Computed values

GGA-PBEsol predicts that MnFeCo2Ni6 (space group Pm) has a conventional cell volume (10 atoms) of 105.0 Å³ and a volume per atom of 10.50 Å³.
PET-MAD-S 1.6 (machine-learned potential) gives CClO2Pb (space group C2/m) a conventional cell volume of 328.8 Å³ and a number of formula units Z of 4.